First-principles data

formula, space group, method, plasma frequency ωp [eV], rms electron group velocity at EF [×10⁵ m/s], figure of merit ρ0λ [×10⁻¹⁶ Ω m²], lowest Drude plasma frequency [eV], largest principal plasma frequency [eV], ρλ product along the best axis [×10⁻¹⁶ Ω m²]
YCu2Au4, I4/mmm, r²SCAN, 5.00, 6.14, 13.3, 4.83, 5.08, 13.0
LaCoC2, P41, r²SCAN, 0.29, 1.07, 679, 0.21, 0.32, 570
IrVNb2, Ama2, r²SCAN, 3.90, 4.12, 14.1, 3.85, 3.99, 13.6
Cu2Sc5Sb, I4/mcm, r²SCAN, 1.92, 1.59, 23.7, 1.66, 2.37, 17.2
Ca3Sn, P63/m, r²SCAN, 2.16, 4.35, 46.4, 2.10, 2.26, 41.2
AuRh4Ca2Sb3, P-4m2, r²SCAN, 3.63, 4.28, 17.0, 3.19, 3.84, 15.2
Al2Pt2Y, P4/nmm, r²SCAN, 4.05, 4.29, 14.7, 2.60, 4.61, 11.4
Zn5Ir2Sr, Immm, r²SCAN, 4.47, 6.52, 17.4, 4.01, 4.70, 15.3
Sc4As3Se, Cmmm, r²SCAN, 3.92, 7.17, 23.2, 3.83, 3.98, 22.6
In4Ag3Cu2, C2/m, r²SCAN, 6.42, 10.4, 13.0, 5.45, 7.06, 11.5
CuSr2As2, C2/m, r²SCAN+rVV10, 0.38, 2.13, 883, 0.23, 0.53, 507
ZnMg2Sr2, C2/c, r²SCAN, 3.16, 4.06, 21.6, 2.16, 4.10, 13.8